Computed values

Within r2SCAN meta-GGA, HfRu₂Ti (Fm3̄m, No. 225) is found to have a net moment per formula unit of 0.00 μB.
ScHF (R-3m) was studied in vdW-DF-cx, where its net moment per formula unit equals 0.00 μB.